formula  space group  system  functional  net magnetic moment of the vacancy supercell relative to the pristine supercell [μB]
monoclinic As6Ca8Cd7Se6  Cm  neutral V_{Se}  r2SCAN  0.00
orthorhombic ZrTi4N6 (zirconium titanium nitride)  Cmcm  neutral V_{N}  r2SCAN  0.00
MgMo3S4  P-1  neutral S vacancy  r2SCAN  0.00
monoclinic Ca2O8TeW  P2  neutral V_{O}  r2SCAN  0.00
tetragonal ZnBeO2 (zinc beryllium oxide)  I-42d  neutral V_{O}  r2SCAN  0.00
orthorhombic AsPtS  Pca2_1  neutral V_{S}  r2SCAN  0.00
cubic Bi4Ti3O12 (bismuth titanium oxide)  I-43d  neutral V_{O}  r2SCAN  0.00